Ga4As3P (space group P-43m), Ga vacancy, in the growth that favours it most / r2SCAN with HSE06 band edges / defect formation energy E^f for a mid-gap Fermi level 2.44 eV
Al4SnSe7 (space group Pc, No. 7), point defect Se_Sn / r2SCAN+rVV10 with HSE06 band edges / ZPL energy for electron capture by the -1 charge state 1.76 eV / structural relaxation energy after a defect of charge -1 captures an electron 0.99 eV / mean phonon energy of the q → q − 1 electron-capture transition with q = -1 20 meV / lower-bound estimate of the Huang–Rhys parameter S for electron trapping in charge state -1 49.9 / classical barrier height Eb for radiationless electron capture at defect charge -1 0.15 eV / luminescence band maximum for radiative capture of an electron by the defect with charge -1 0.77 eV